DFT results

| Formula | Symmetry | Theory | Result |
|---|---|---|---|
| orthorhombic ScMgTl | Cmmm | r2SCAN meta-GGA | unit cell volume 269.6 Å³; number of atoms in the cell 12 |
| Ni2SiO4 | Fd-3m | r²SCAN0 | unit cell volume (56 atoms) 513.0 Å³ |
| tetragonal Ca2Lu2CSb2 | I4/mmm | r²SCAN+rVV10 | unit cell volume 350.3 Å³; number of atoms in the cell 14; volume per atom 25.02 Å³ |
| hexagonal MoGa2 | P6222 | GGA-PBEsol | unit cell volume (Z = 6) 314.0 Å³ |